Calculated properties

magnesium cadmium oxide Mg2CdO3 (space group #164) by a fit to the RPA's screening (on r2SCAN's bands) => screening parameter μ 1.44 Å⁻¹
lead gallium oxide PbGa2O4 (space group #40) by a fit to the RPA's screening (on r2SCAN's bands) => screening parameter μ 1.30 Å⁻¹